DFT results

RbLa₂Cl₈ (No. 65)
functional: r²SCAN+rVV10
hull distance: 57 meV/atom
energy of cohesion: 4.28 eV per atom
Fermi-level density of states: 0.04 per eV per atom
Sommerfeld parameter γ from the bare DOS at E_F: 1.1 mJ/(mol K²)
density ρ: 3.33 g/cm³

Sc₅CoIn₄ (No. 123)
functional: r2SCAN
hull distance: 3 meV/atom
energy of cohesion: 3.97 eV per atom
Fermi-level density of states: 0.43 per eV per atom
Sommerfeld parameter γ from the bare DOS at E_F: 10.2 mJ/(mol K²)
density ρ: 5.86 g/cm³